When the strontium silver nitride Sr4AgN (P2_1/c) is calculated with DFT-r2SCAN, the theoretical VBM–CBM gap is 0.00 eV.
We ran MACE-MPA-0 (machine-learned potential) on intermetallic ScZr3Al2 (P-4m2) and found that its ΔHf is -0.21 eV per atom.
When Im-3m Li(100) on P4/nmm InBi(001) is calculated with r²SCAN+rVV10, the W_sep is 1.19 J m-2, the minimum interfacial distance is 2.83 Å and the junction contact potential is -1.40 eV.
When hole-type charge carriers in anticotunnite Na2S is calculated with r²SCAN+SOC, the 900 K Seebeck coefficient when doped to 1e+18 carriers per cubic centimeter is 843 μV K⁻¹, the 900 K Seebeck coefficient when doped to 1e+19 carriers per cubic centimeter is 645 μV K⁻¹, the 900 K Seebeck coefficient when doped to 1e+20 carriers per cubic centimeter is 447 μV K⁻¹ and the 900 K Seebeck coefficient when doped to 1e+21 carriers per cubic centimeter is 256 μV K⁻¹.
When intermetallic Hf6PtAl2 (P-62m) is calculated with DFT-r2SCAN, the rate of change of the top mode's frequency with pressure is 4.0 cm-1/GPa, the Grueneisen coefficient of the highest-lying vibrational mode is 1.62, the lowest Grüneisen parameter among modes from 50 cm-1 upward is 0.4 and the bulk modulus (K) is 129 GPa.
We ran DFT-r2SCAN on ordered W0.25Mo0.75 (Cmcm) and found that its reflectivity (450 nm) is 60 %, its reflectivity (550 nm) is 58 %, its reflectivity (633 nm) is 58 % and its reflectivity (650 nm) is 58 %.
When intermetallic ZrNbW4 (F-43m) is calculated with DFT-r2SCAN, the g(EF) is 0.43 per eV per atom.
We ran r²SCAN+U on the lithium actinium uranium fluoride Li2AcUF8 (I-4) and found that its electron effective mass for density of states calculations is 0.38 m_e, its Nc at 300 K is 6e+18 cm⁻³, its energy offset of the next same-spin conduction band is 0.37 eV, its energy separation to the opposite-spin conduction band minimum is 0.18 eV, its valence band DOS mass is 34 m_e and its 300 K effective density of valence-band states NV is 4.9e+21 cm⁻³.
When Hf2AsN (R3m) is calculated with DFT-r2SCAN, the 5d-projected electron count per Hf site in the occupied bands is 2.7, the mean energy of the filled hafnium 5d states measured from the Fermi level is -3.70 eV, the 4s-projected electron count per As site in the occupied bands is 1.5, the mean energy of the filled arsenic 4s states measured from the Fermi level is -11.98 eV, the 4p-projected electron count per As site in the occupied bands is 3.7 and the mean energy of the filled arsenic 4p states measured from the Fermi level is -3.78 eV.
We ran DFT-HSE06 on Ge2Sb2O (Cmc2_1) and found that its ΔHf is -0.24 eV per atom.
We ran r²SCAN+SOC on holes in Sb2TeSe2 (R-3m) (remark: The undoped crystal's own electrons and holes change the coefficient by 10 μV/K or more up to 10¹⁹ per cm³ at 600 K and up to 10²⁰ at 900 K, and the second set's often at heavier doping and lower temperature too. Those values, of which some even have their sign reversed, hang on the gap, and on giving electrons and holes the same relaxation time. r2SCAN usually makes a gap too narrow. HSE06 gives these bands a gap of 0.50 eV) and found that its 300 K Seebeck coefficient when doped to 1e+18 carriers per cubic centimeter is 450 μV K⁻¹, its 300 K Seebeck coefficient when doped to 1e+19 carriers per cubic centimeter is 289 μV K⁻¹, its 300 K Seebeck coefficient when doped to 1e+20 carriers per cubic centimeter is 172 μV K⁻¹ and its 300 K Seebeck coefficient when doped to 1e+21 carriers per cubic centimeter is 40 μV K⁻¹.
When intermetallic NiRhPt2 (P4/mmm) is calculated with DFT-r2SCAN, the theoretical energy gap including spin-orbit interaction is 0.00 eV.
We ran DFT-r2SCAN on intermetallic Ag7Zn3Ga2 (Fmmm) and found that its EFG tensor eigenvalue Vzz for Ga is -0.67 ×10²¹ V/m², its electric field gradient asymmetry η at the gallium nucleus is 0.47, its magnitude of the Ga quadrupole coupling constant is 2.78 MHz and its highest Ga NQR frequency is 1.44 MHz.
When ordered ZnTe0.5S0.5 (Cm) is calculated with DFT-r2SCAN, the average on-site force constant of Zn is 94 N/m, the average on-site force constant of Te is 137 N/m and the average on-site force constant of S is 131 N/m.
When LiPb2IO6 (C2/m) is calculated with DFT-r2SCAN, the energy above the convex hull is 0.0 meV/atom, the cohesive energy (E_coh) is 3.64 eV per atom, the calculated density is 8.30 g cm⁻³ and the formation energy per atom including spin-orbit coupling is -1.007 eV per atom.
We ran DFT-r2SCAN on an Al3Pt/amorphous hafnium oxide stack (remark: a learned potential made the glass; this method failed a lab check: effective work function on HfO₂) and found that its metal gate effective work function is 3.468 eV.
When ScInAl2N4 (I-4) is calculated with DFT-PBEsol, the static dielectric constant κ is 10.8.
When YCo3Si2 (P6/mmm) is calculated with DFT-r2SCAN, the volume-normalised absorption cross-section of a small spherical particle in water over 400–700 nm is 20 μm²/μm³ and the volume-normalised absorption cross-section of a small spherical particle in water over 700–1350 nm is 5.3 μm²/μm³.
When free carriers (electrons) in monoclinic Dy2O3 is calculated with DFT-HSE06, the peak relaxation-time-normalized power factor at 300 K is 4.0 ×10¹⁰ W/(m K² s), the peak relaxation-time-normalized power factor at 600 K is 11 ×10¹⁰ W/(m K² s) and the peak relaxation-time-normalized power factor at 900 K is 18 ×10¹⁰ W/(m K² s).
When La4Ag2O (I4/mmm) is calculated with MACE-MPA-0 (machine-learned potential), the softest optical mode frequency at q = 0 (negative if unstable) is 39.30 cm^-1.
When the calcium silver tin telluride CaAgSn2Te4 (P2/m) is calculated with r²SCAN+rVV10, the mean energy of the filled tellurium 5s states measured from the Fermi level is -11.23 eV, the 5p-projected electron count per Te site in the occupied bands is 4.6 and the mean energy of the filled tellurium 5p states measured from the Fermi level is -2.60 eV.
When the strontium niobium nitride Sr2NbN3 (C2/c) is calculated with DFT-r2SCAN, the nearest-neighbour Nb–N distance is 1.94 Å and the nearest-neighbour Sr–N distance is 2.49 Å.
We ran DFT-r2SCAN on the lanthanum technetium aluminum boride LaTc2Al2B (P4/mmm) and found that its volume-normalised absorption cross-section of a small spherical particle in water over 400–700 nm is 19 μm²/μm³ and its volume-normalised absorption cross-section of a small spherical particle in water over 700–1350 nm is 5.7 μm²/μm³.
We ran DFT-r2SCAN on the nickel gold arsenide NiAu3As8 (R-3) and found that its ΔHf is -0.06 eV per atom.
When intermetallic YMn2Al9 (P6/mmm) is calculated with DFT-r2SCAN, the nearest-neighbour Mn–Al distance is 2.50 Å and the nearest-neighbour spacing d(Y–Y) is 3.02 Å.
When the scandium tungsten boride ScW2B4 (Immm) is calculated with WC, the theoretical VBM–CBM gap is 0.00 eV.
We ran DFT-HSE06 on a (110) slab of titanium molybdenum antimonide Ti2MoSb (P4/mmm) (4.8 Å film) and found that its E_vac − EF is 4.37 eV.
When Ba2Fe2Ge2N (C2/m) is calculated with DFT-r2SCAN, the asymptotic Curie temperature is -1680 K.
We ran r²SCAN+rVV10 on the indium rhodium sulfide In10RhS10 (Pbam) and found that its g(EF) is 0.040 per eV per atom.
When the lanthanum iron gallium germanide La3FeGa3Ge2 (P-62m) is calculated with DFT-r2SCAN, the average QTAIM charge of La is 1.37 e, the average QTAIM charge of Fe is -0.36 e, the average QTAIM charge of Ga is -0.36 e and the average QTAIM charge of Ge is -1.33 e.
When Ti2MnPt2CuIn2 (P-4m2) is calculated with DFT-HSE06, the theoretical VBM–CBM gap is 0.00 eV.
We ran DFT-r2SCAN on the magnesium zinc oxide Mg5ZnO6 (C2/m) and found that its G is 122 GPa, its elastic modulus (E) is 295 GPa, its Poisson's ratio ν is 0.21, its calculated density is 4.18 g cm⁻³, its B is 171 GPa and its universal elastic anisotropy (AU) is 0.23.